DFT results

- TiNb in Cmmm: PBE volume of the conventional unit cell (Z = 2) 70.10 Å³, volume per atom 17.52 Å³
- MgHgS$_{2}$ in P3m1, trigonal: PBEsol+D3(BJ) volume of the conventional unit cell 93.47 Å³, number of formula units Z 1
- Ba$_{2}$LaTaO$_{6}$ in P2$_{1}$/c, monoclinic: PBEsol volume of the conventional unit cell 317.0 Å³, number of atoms in the cell 20
- InAl4BN6 in P3m1: PET-OMat-S (machine-learned potential) volume of the conventional unit cell 128.7 Å³, number of formula units Z 1
- GeHf5N8 in Pm: PET-OMAD-S+D3(BJ) (machine-learned potential) volume of the conventional unit cell (Z = 1) 207.1 Å³
- Rb$_{3}$AcBi$_{2}$O$_{6}$ in P$\bar{3}$m1, trigonal: r²SCAN volume of the conventional unit cell (12 atoms) 274.7 Å³
- Ac$_{2}$ThSc$_{3}$Bi$_{4}$Sb$_{2}$ in C2/m, monoclinic: r²SCAN volume of the conventional unit cell 769.7 Å³, number of atoms in the cell 24, volume per atom 32.07 Å³
- ternary skutterudite Ge$_{3}$Ir$_{2}$S$_{3}$ in R$\bar{3}$, rhombohedral: r2SCAN+rVV10 volume of the conventional unit cell (hexagonal axes, Z = 12) 1721 Å³
- Hf$_{2}$GeSiO$_{8}$ in Pm, monoclinic: PBEsol volume of the conventional unit cell 125.7 Å³, number of formula units Z 1
- bcc W: PBEsol volume of the conventional unit cell 31.39 Å³, number of atoms in the cell 2
- HfTe$_{2}$ in P6$_{3}$mc, hexagonal: LDA volume of the conventional unit cell 169.4 Å³, number of formula units Z 2, volume per atom 28.24 Å³
- BaFe2Se3 in Pnma: vdW-DF3-opt2 volume of the conventional unit cell 555.1 Å³, number of atoms in the cell 24